First-principles data

r2SCAN run on MgHfAuZn in F-43m finished: real part of the dielectric constant at a wavelength of 633 nm = -4.6, imaginary relative permittivity (2nk) at 633 nm = 13
r2SCAN run on KCuScS3 in P21/m finished: real part of the dielectric constant at a wavelength of 633 nm = 4.2, imaginary relative permittivity (2nk) at 633 nm = 2.0
r2SCAN run on Ta3Ga in I-4 finished: real part of the dielectric constant at a wavelength of 633 nm = 2.3, imaginary relative permittivity (2nk) at 633 nm = 24
r2SCAN run on La3IrAg2 in Cmmm finished: real part of the dielectric constant at a wavelength of 633 nm = 0.43, imaginary relative permittivity (2nk) at 633 nm = 15
r2SCAN run on Ni2ZnGe2 in P-3m1 finished: real part of the dielectric constant at a wavelength of 633 nm = 1.8, imaginary relative permittivity (2nk) at 633 nm = 24
r²SCAN+rVV10 run on SrFeC in P4/nmm finished: real part of the dielectric constant at a wavelength of 633 nm = -1.2, imaginary relative permittivity (2nk) at 633 nm = 15
r2SCAN run on LaCuGe in I41md finished: real part of the dielectric constant at a wavelength of 633 nm = 4.1, imaginary relative permittivity (2nk) at 633 nm = 16
r2SCAN run on CaCo2P2 in I4/mmm finished: real part of the dielectric constant at a wavelength of 633 nm = 3.7, imaginary relative permittivity (2nk) at 633 nm = 15
r2SCAN run on Ca2TaIr4Ge3 in P-4m2 finished: real part of the dielectric constant at a wavelength of 633 nm = -1.2, imaginary relative permittivity (2nk) at 633 nm = 19
r2SCAN run on La2PtGa5 in Cmcm finished: real part of the dielectric constant at a wavelength of 633 nm = 1.4, imaginary relative permittivity (2nk) at 633 nm = 29
r2SCAN run on Y3Cu4Al7 in C2/m finished: real part of the dielectric constant at a wavelength of 633 nm = -4.9, imaginary relative permittivity (2nk) at 633 nm = 20
r2SCAN run on BaGa3Sn in I4mm finished: real part of the dielectric constant at a wavelength of 633 nm = 2.5, imaginary relative permittivity (2nk) at 633 nm = 28
r2SCAN run on Ba2MgSn6 in P-3m1 finished: real part of the dielectric constant at a wavelength of 633 nm = -0.86, imaginary relative permittivity (2nk) at 633 nm = 21
r2SCAN run on SrScIn2 in P4/mmm finished: real part of the dielectric constant at a wavelength of 633 nm = -3.0, imaginary relative permittivity (2nk) at 633 nm = 23
r2SCAN run on Y2Pt5Cu2Zn in P4/mbm finished: real part of the dielectric constant at a wavelength of 633 nm = -3.4, imaginary relative permittivity (2nk) at 633 nm = 24
r2SCAN run on Ag2AuSn4 in C2/m finished: real part of the dielectric constant at a wavelength of 633 nm = -22, imaginary relative permittivity (2nk) at 633 nm = 21
r2SCAN run on BaCu3In3 in Pmmn finished: real part of the dielectric constant at a wavelength of 633 nm = -8.7, imaginary relative permittivity (2nk) at 633 nm = 13
r2SCAN run on Ca2MgCu in Cmcm finished: real part of the dielectric constant at a wavelength of 633 nm = -9.2, imaginary relative permittivity (2nk) at 633 nm = 9.9
r2SCAN run on ordered ScSb0.75P0.25 in Cmmm finished: real part of the dielectric constant at a wavelength of 633 nm = 6.9, imaginary relative permittivity (2nk) at 633 nm = 13
r2SCAN run on Ba2PdAu2 in C2/m finished: real part of the dielectric constant at a wavelength of 633 nm = -0.10, imaginary relative permittivity (2nk) at 633 nm = 10
r2SCAN run on NiIr in R-3m finished: real part of the dielectric constant at a wavelength of 633 nm = -22, imaginary relative permittivity (2nk) at 633 nm = 28
r2SCAN run on B11 ZrAg in P4/nmm finished: real part of the dielectric constant at a wavelength of 633 nm = 3.7, imaginary relative permittivity (2nk) at 633 nm = 27
r2SCAN run on LaY2Ir2PtZn3 in Amm2 finished: real part of the dielectric constant at a wavelength of 633 nm = -4.5, imaginary relative permittivity (2nk) at 633 nm = 20
r2SCAN run on Sr3Ni6As2P4 in Immm finished: real part of the dielectric constant at a wavelength of 633 nm = -2.4, imaginary relative permittivity (2nk) at 633 nm = 5.8
r2SCAN run on SrMgPtZn2 in Imm2 finished: real part of the dielectric constant at a wavelength of 633 nm = -13, imaginary relative permittivity (2nk) at 633 nm = 11
r2SCAN run on Y2AgIn in P4/mmm finished: real part of the dielectric constant at a wavelength of 633 nm = -2.3, imaginary relative permittivity (2nk) at 633 nm = 18
r2SCAN run on YPt3Sn in I4mm finished: real part of the dielectric constant at a wavelength of 633 nm = 0.67, imaginary relative permittivity (2nk) at 633 nm = 23
r²SCAN+rVV10 run on TiTaTe4 in P-3m1 finished: real part of the dielectric constant at a wavelength of 633 nm = 3.9, imaginary relative permittivity (2nk) at 633 nm = 6.9
r2SCAN run on Fe5Zn2Al in I4/mmm finished: real part of the dielectric constant at a wavelength of 633 nm = -6.3, imaginary relative permittivity (2nk) at 633 nm = 19
r2SCAN run on Li3TcH6 in Pnnm finished: real part of the dielectric constant at a wavelength of 633 nm = 3.4, imaginary relative permittivity (2nk) at 633 nm = 2.1
r²SCAN+rVV10 run on Cs3In2Cl7 in I4/mmm finished: real part of the dielectric constant at a wavelength of 633 nm = 1.6, imaginary relative permittivity (2nk) at 633 nm = 0.07
r2SCAN run on MgRhP in Pnma finished: real part of the dielectric constant at a wavelength of 633 nm = -1.8, imaginary relative permittivity (2nk) at 633 nm = 11